Computed values

trigonal ordered MoTe0.5Se1.5 (space group P3m1) / r2SCAN+rVV10 / density 7.06 g/cm3 / decomposition energy (negative if stable) 21 meV per atom / E_coh 4.39 eV/atom
monoclinic LiMn3O6 (space group Cm) / DFT-r2SCAN / density 4.68 g/cm3 / decomposition energy (negative if stable) 14 meV per atom / E_coh 4.93 eV/atom
tetragonal Nb3Se2 (space group I4/mmm) / vdW-DF-cx / density 7.61 g/cm3 / decomposition energy (negative if stable) 33 meV per atom / N(EF) 0.40 per eV per atom
rhombohedral Zr4N4SCl2 (space group R-3m) / r2SCAN+D4 / density 4.90 g/cm3